Simulation summary

Crystal	Space group	Functional	Volume of the unit cell [Å³]	Number of formula units Z	Volume per atom [Å³]
GaAlNAs	P3m1, #156	GGA-PBE	68.46	1	17.11